First-principles data

HfTaSe$_{4}$ (#156)
functional: DFT (r2SCAN)
unit cell volume (Z = 1): 151.3 Å³

wurtzite GaBi (P63mc)
functional: DFT (r2SCAN)
unit cell volume: 128.2 Å³
number of atoms in the cell: 4
volume per atom: 32.06 Å³

CsNa$_{2}$CuS$_{2}$ (#99)
functional: DFT-PBEsol
unit-cell volume: 165.8 Å³
number of atoms in the cell: 6

GeSi$_{2}$ (#119)
functional: GFN1-xTB (tight binding)
unit cell volume (12 atoms): 272.9 Å³

Ga$_{2}$SiO$_{4}$F$_{2}$ (#62)
functional: DFT (r2SCAN)
volume of the unit cell (Z = 4): 370.8 Å³

MnNbF$_{6}$ (#225)
functional: r²SCAN+U
cell volume V: 547.8 Å³
number of formula units Z: 4

Ra$_{4}$ScWReO$_{12}$ (#160)
functional: DFT (r2SCAN)
cell volume (hexagonal axes, 57 atoms): 847.0 Å³

Ta$_{2}$Se$_{3}$ (#11)
functional: DFT (LDA)
unit cell volume: 190.2 Å³
number of formula units Z: 2

rock-salt tantalum(IV) carbide (#225)
functional: DFT-PBE
volume of the unit cell: 89.84 Å³
number of formula units Z: 4

Na$_{2}$NiF$_{4}$ (#139)
functional: r²SCAN+rVV10
volume of the conventional unit cell: 175.1 Å³
number of atoms in the cell: 14

lithium aluminum iodide (LiAlI$_{4}$) (#82)
functional: DFT-PBEsol
cell volume (Z = 2): 469.3 Å³
volume per atom: 39.11 Å³

Cu$_{2}$NiTi$_{3}$S$_{8}$ (#166)
functional: DFT-PBE
conventional cell volume (hexagonal axes, 42 atoms): 740.9 Å³

Pt3Al (I4/mmm)
functional: EAM (force field)
unit-cell volume: 119.9 Å³
number of formula units Z: 2

In$_{5}$Ga$_{2}$As$_{7}$ (#160)
functional: DFT-PBEsol
unit cell volume (hexagonal axes): 1118 Å³
number of atoms in the cell: 42
volume per atom: 26.63 Å³

beta-lutetium disilicate
functional: hybrid DFT (HSE06)
unit cell volume: 277.6 Å³
number of atoms in the cell: 22

Ga$_{2}$PAs (#156)
functional: PBE+D3
unit cell volume: 88.67 Å³
number of atoms in the cell: 4

CdCu$_{2}$O$_{3}$ (#59)
functional: HSE03
conventional cell volume: 143.9 Å³
number of atoms in the cell: 12

MgZn$_{4}$O$_{5}$ (#36)
functional: DFT (r2SCAN)
unit cell volume: 473.2 Å³
number of formula units Z: 4

BaCaAgAu$_{2}$ (#119)
functional: DFT-PBEsol
volume of the conventional unit cell: 258.4 Å³
number of formula units Z: 2
volume per atom: 25.84 Å³

InAlSb$_{2}$ (#115)
functional: DFT (r2SCAN)
unit-cell volume (4 atoms): 128.5 Å³

Ge$_{2}$SiAs$_{3}$ (#12)
functional: r²SCAN+rVV10
unit cell volume: 561.6 Å³
number of atoms in the cell: 24

Pu$_{2}$InGe (#123)
functional: BEEF-vdW
remark: not the ground state
conventional cell volume (4 atoms): 100.0 Å³

FePtPd2 (Fm-3m)
functional: MACE-MPA-0 (machine-learned potential)
volume of the unit cell (Z = 4): 242.8 Å³
volume per atom: 15.18 Å³

Ag$_{3}$RuBr$_{2}$F$_{6}$ (#12)
functional: DFT (r2SCAN)
cell volume (24 atoms): 436.8 Å³

ferric niobate (FeNbO$_{4}$) (#119)
functional: r²SCAN+rVV10
volume of the unit cell: 146.3 Å³
number of atoms in the cell: 12
volume per atom: 12.19 Å³

Pb4Si3C (P3m1)
functional: SevenNet-l3i5 (machine-learned potential)
unit cell volume (8 atoms): 229.3 Å³

Fe$_{4}$Au$_{2}$Ge$_{2}$Si$_{5}$ (#12)
functional: DFT-PBE
unit-cell volume (Z = 2): 373.1 Å³
volume per atom: 14.35 Å³

alpha-gallium sesquioxide (#167)
functional: DFT (LDA)
unit cell volume (hexagonal axes, 30 atoms): 282.3 Å³

HgZn3S4 (P3m1)
functional: PET-OMAD-S (machine-learned potential)
unit cell volume: 164.9 Å³
number of formula units Z: 1
volume per atom: 20.62 Å³

HfTiB$_{4}$ (#119)
functional: SevenNet-0+D3(BJ) (machine-learned potential)
cell volume (12 atoms): 107.4 Å³

Pb$_{2}$HgS$_{2}$Te (#119)
functional: DFT-PBEsol
unit cell volume: 410.8 Å³
number of atoms in the cell: 12
volume per atom: 34.24 Å³

Ti$_{3}$SnO$_{8}$ (#21)
functional: DFT (r2SCAN)
cell volume (Z = 2): 290.0 Å³